Calculations on Tl2BaSn2Te4 (space group C2/m) (+3% uniaxial strain along [010], other dimensions held) with PBEsol yield a calculated bandgap energy of 0.37 eV.
With r2SCAN+rVV10, we obtain for Ba2CuO2Cl2 (space group I4/mmm) a calculated bandgap energy of 0.00 eV.